DFT results

r²SCAN gives dilute N_O in SrRuO₃ (space group I4/mcm) (remark: with a chemical potential of -1.92 eV for the replaced atom) a solution enthalpy referenced to the pure solute element of 0.64 eV.
r²SCAN predicts that a dilute V dopant in Ni₂₀Ga₃B₆ (space group Fm3̄m) (remark: it replaces Ga; with a chemical potential of -1.01 eV for the replaced atom) has a solution enthalpy referenced to the pure solute element of -1.35 eV.
r²SCAN gives dilute B_Si in CoNiSi₄ (space group P4/mmm) (remark: with a chemical potential of -0.32 eV for the replaced atom) a solution enthalpy referenced to the pure solute element of 1.57 eV.
r²SCAN gives a dilute Sr solute on Ta's site in AlB2-type TaB2 (space group P6/mmm) (remark: with a chemical potential of -1.32 eV for the replaced atom) a solution enthalpy referenced to the pure solute element of 1.81 eV.